Computed values

Mg<sub>2</sub>Sc<sub>2</sub>Au<sub>2</sub>AgZn (P-4m2) by rVV10 => density of states within about 0.2 eV of the Fermi level 0.614 states/eV per atom
BaSiBi2 (Cmcm) by HSE06 (remark: doubtful) => density of states within about 0.2 eV of the Fermi level 0.306 states/eV per atom